Calculated properties

r²SCAN+rVV10 predicts that Ca1 Cl2 O2 Pb2 (No. 12) has a hull distance of 0.0 meV atom⁻¹, an energy of cohesion of 4.39 eV per atom, a density of 5.94 g/cm³ and a formation energy with SOC of -1.920 eV per atom.

r²SCAN+rVV10 predicts that C7H7ClO2S (No. 14) has a hull distance of 286 meV atom⁻¹, an energy of cohesion of 4.67 eV per atom and a density of 1.67 g/cm³.

r2SCAN predicts that Cl1 Cr1 Nd1 O4 (No. 12) (remark: 4f levels left out) has a hull distance of 0.0 meV atom⁻¹ and a density of 4.03 g/cm³.

r2SCAN gives Ag2 Cd1 F8 Ga1 (No. 10) a hull distance of 41 meV atom⁻¹, an energy of cohesion of 3.48 eV per atom and a density of 5.30 g/cm³.

r2SCAN predicts that F8 Na2 Pb1 Rb1 (No. 10) has a hull distance of 24 meV atom⁻¹, an energy of cohesion of 3.49 eV per atom, a density of 4.04 g/cm³ and a formation energy with SOC of -2.402 eV per atom.

r²SCAN+rVV10 predicts that Ge1 I2 Pm2 (No. 164) (remark: 4f levels left out) has a hull distance of 0.0 meV atom⁻¹, a density of 5.90 g/cm³ and a formation energy with SOC of -1.435 eV per atom.

r²SCAN+U predicts that Ge1 Li2 Mn1 O4 (No. 31) has a hull distance of 0.0 meV atom⁻¹ and a density of 3.83 g/cm³.

r2SCAN gives Mg3 Mo1 O6 (No. 146) a hull distance of 44 meV atom⁻¹, an energy of cohesion of 5.42 eV per atom and a density of 4.20 g/cm³.

r²SCAN+rVV10 predicts that alpha-PdCl2 (Pnnm) has a hull distance of 36 meV atom⁻¹, an energy of cohesion of 3.03 eV per atom and a density of 4.37 g/cm³. Measurements on it find a density of 4 g/cm³ (rhombic). Measurements on PdCl2 (phase not stated) find a cohesive energy of 2.83 eV per atom (heats of formation).

r²SCAN+U predicts that Ba5 Mn4 O21 Sm8 (No. 87) (remark: 4f levels left out) has a hull distance of 0.0 meV atom⁻¹, a density of 6.98 g/cm³ and a total magnetization excluding 4f moments of 0.00 μB per formula unit.

r²SCAN+rVV10 predicts that Cs2PbCeSe4 (P2/m) has a hull distance of 11 meV atom⁻¹, an energy of cohesion of 3.95 eV per atom, a density of 5.62 g/cm³ and a formation energy with SOC of -1.452 eV per atom.

r2SCAN predicts that Al1 Ca2 In1 O5 (No. 36) has a hull distance of 56 meV atom⁻¹, an energy of cohesion of 5.54 eV per atom and a density of 4.61 g/cm³.

r2SCAN predicts that Ac1 C1 F1 N2 (No. 63) has a hull distance of 0.0 meV atom⁻¹, an energy of cohesion of 6.25 eV per atom, a density of 6.56 g/cm³ and a formation energy with SOC of -1.932 eV per atom.

r2SCAN predicts that Ag2 Au5 Ba12 (No. 12) has a hull distance of 55 meV atom⁻¹, an energy of cohesion of 2.93 eV per atom, a density of 5.46 g/cm³ and a formation energy with SOC of -0.442 eV per atom.

r2SCAN predicts that Na2 Np1 S4 Tl1 (No. 10) has a hull distance of 96 meV atom⁻¹, an energy of cohesion of 3.85 eV per atom, a density of 5.24 g/cm³ and a formation energy with SOC of -1.285 eV per atom.

r²SCAN+rVV10 gives Cd2 Cl7 Cs2 K1 (No. 139) a hull distance of 28 meV atom⁻¹, an energy of cohesion of 3.10 eV per atom and a density of 3.55 g/cm³.

r2SCAN gives As1 Na1 Np1 O6 (No. 2) a hull distance of 0.0 meV atom⁻¹, an energy of cohesion of 5.11 eV per atom, a density of 5.07 g/cm³ and a formation energy with SOC of -2.312 eV per atom.

r²SCAN+U predicts that Cs3Mn4P12O36 (Cm) has a hull distance of 0.0 meV atom⁻¹ and a density of 3.20 g/cm³.

r2SCAN predicts that Nd2 O7 Pd2 (No. 227) (remark: 4f levels left out) has a hull distance of 0.0 meV atom⁻¹ and a density of 7.26 g/cm³.

r²SCAN+U gives Ca4 O9 U2 (No. 165) a hull distance of 35 meV atom⁻¹ and a density of 5.78 g/cm³.

r²SCAN+U gives Cl16 Ti7 (No. 14) a hull distance of 13 meV atom⁻¹ and a density of 2.68 g/cm³. Experimentally, Cl16 Ti7 (orthorhombic, Pnnm) has a density of 2.96 g/cm³ (single crystal).

r²SCAN+rVV10 predicts that C15H11BF2N2 (C2/c) has a hull distance of 201 meV atom⁻¹, an energy of cohesion of 5.40 eV per atom and a density of 1.47 g/cm³.

r²SCAN+U predicts that Al1 Cd1 Cr1 O4 (No. 91) has a hull distance of 5 meV atom⁻¹ and a density of 5.54 g/cm³.

r²SCAN+rVV10 predicts that NH4Mg(HSO4)(SO4)·2H2O (P-1) has a hull distance of 0.0 meV atom⁻¹, an energy of cohesion of 4.07 eV per atom and a density of 2.18 g/cm³.